Calculated properties

We ran DFT-r2SCAN on Zn3In2F8 in C2/m and found that its density is 4.24 g/cm³, its energy above competing phases is 42 meV/atom and its cohesive energy is 3.58 eV/atom.
We ran r2SCAN+U+rVV10 on Cs4MnSbCl12 in P4/mmm and found that its density is 3.52 g/cm³.
We ran DFT-r2SCAN on ZnIr<sub>2</sub>Mg<sub>2</sub> in Immm, orthorhombic and found that its density is 9.80 g/cm³, its energy above competing phases is 75 meV/atom, its cohesive energy is 4.14 eV/atom and its states at Fermi level is 0.44 per eV per atom.
When Cu<sub>4</sub>MgLi<sub>7</sub>Ge<sub>3</sub>Si in R3m, rhombohedral is calculated with r2SCAN+rVV10, the density is 4.56 g/cm³, the energy above competing phases is 23 meV/atom, the cohesive energy is 3.21 eV/atom and the states at Fermi level is 0.24 per eV per atom.
We ran DFT-r2SCAN on GaCu<sub>3</sub>S<sub>4</sub> in I-42m, tetragonal and found that its density is 4.50 g/cm³, its energy above competing phases is 0 meV/atom, its cohesive energy is 3.80 eV/atom and its states at Fermi level is 0.73 per eV per atom.
We ran DFT-r2SCAN on ZnCu<sub>2</sub>Ge<sub>2</sub> in P3m1, trigonal and found that its density is 6.81 g/cm³, its energy above competing phases is 24 meV/atom and its states at Fermi level is 0.19 per eV per atom.
We ran DFT-r2SCAN on ZnBaSb<sub>2</sub>O<sub>5</sub> in Pbcm, orthorhombic and found that its density is 4.84 g/cm³, its energy above competing phases is 80 meV/atom and its cohesive energy is 4.36 eV/atom.
We ran r2SCAN+rVV10 on AuSn2SiAs3 in Pc and found that its density is 7.05 g/cm³, its energy above competing phases is 43 meV/atom, its cohesive energy is 3.61 eV/atom and its states at Fermi level is 0.24 per eV per atom.
In experiments on SnZnP2 (chalcopyrite, I-42d), the density is 4.527 g/cm³ (X-ray). When SnZnP<sub>2</sub> in R-3m, rhombohedral is calculated with r2SCAN+rVV10, the density is 4.46 g/cm³, the energy above competing phases is 143 meV/atom and the cohesive energy is 3.18 eV/atom.
When the random-alloy phase of Cu<sub>2</sub>Hg<sub>0.25</sub>Co<sub>0.75</sub>GeS<sub>4</sub> in I-42m, tetragonal is calculated with DFT-r2SCAN, the density is 4.73 g/cm³ and the volume above Vegard's law is -0.2 %.
We ran DFT-PBEsol on In<sub>4</sub>Au<sub>3</sub>La in P4/mmm, tetragonal and found that its density is 10.59 g/cm³, its energy above competing phases is 16 meV/atom and its states at Fermi level is 0.42 per eV per atom.
We ran r2SCAN+rVV10 on amorphous In11Sn7Se52Te30 (remark: a learned potential made the glass) and found that its density is 5.31 g/cm³.
When BiAs<sub>3</sub>S<sub>6</sub> in Pmc2<sub>1</sub>, orthorhombic is calculated with r2SCAN+D3(BJ), the density is 4.542 g/cm³, the mean distance to the nearest neighbour is 2.353 Å, the lattice constant a is 3.640 Å, the lattice constant b is 10.93 Å, the lattice constant c is 11.51 Å and the mean distance from As to its 3 nearest neighbours is 2.387 Å.
We ran DFT-r2SCAN on ZnCdMgO<sub>3</sub> in Cc, monoclinic and found that its density is 5.29 g/cm³, its energy above competing phases is 59 meV/atom and its cohesive energy is 4.03 eV/atom.
We ran DFT-r2SCAN on HoS<sub>2</sub> in P4/nmm, tetragonal and found that its density is 6.53 g/cm³, its energy above competing phases is 91 meV/atom and its states at Fermi level is 0.14 per eV per atom.
When HgAsP in P4<sub>3</sub>22, tetragonal is calculated with r2SCAN+rVV10, the density is 7.29 g/cm³, the energy above competing phases is 44 meV/atom, the cohesive energy is 2.41 eV/atom and the states at Fermi level is 0.07 per eV per atom.